At the r2SCAN+rVV10 level, the Ca10Bi4O3(1 0 3) surface (I4/mmm, #139) (outermost layer CaO, subsurface Ca and Ca) shows an electron work function of 2.72 eV.

According to r²SCAN, Sc3Cu2Al4 (C2/m, #12) has a ΔHf of -0.46 eV per atom.

At the r2SCAN+U level, LuTiF6 (Immm, #71) shows a mh* (∥ c) of 10 m₀, a hole effective mass along [100] of 18 m₀ and a hole effective mass along [010] of 21 m₀.

At the r²SCAN level, PrSn2 (Cmmm) shows an elastic constant C11 of 112 GPa, an elastic constant C12 of 38.5 GPa, an elastic constant C13 of 45.1 GPa, an elastic constant C22 of 59.0 GPa, an elastic constant C23 of 42.3 GPa and an elastic constant C33 of 99.6 GPa.

At the r²SCAN level, Li2CaHfSe4 (P2/m, #10) shows an effective electron mass in the b direction of 0.23 m₀, an electron effective mass along [101] of 0.80 m₀ and an electron m* at 3° relative to [10−1] of 7.1 m₀.

At the r²SCAN level, La8CuSn2 (C2/m) shows a La 5d electron count per atom (filled states) of 2.3, a centre of gravity of the occupied La 5d states with respect to the Fermi energy of -1.30 eV, a La 4f electron count per atom (filled states) of 0.1, a centre of gravity of the occupied La 4f states with respect to the Fermi energy of -1.00 eV, a Cu 3d electron count per atom (filled states) of 9.6 and a centre of gravity of the occupied Cu 3d states with respect to the Fermi energy of -3.24 eV.

According to SG4, SrZrF6 (Fm-3m) has a ΔHf of -3.78 eV per atom.

At the HSE06 level, NpHIBr (R3m, #160) shows a computed Eg (monolayer) of 3.29 eV.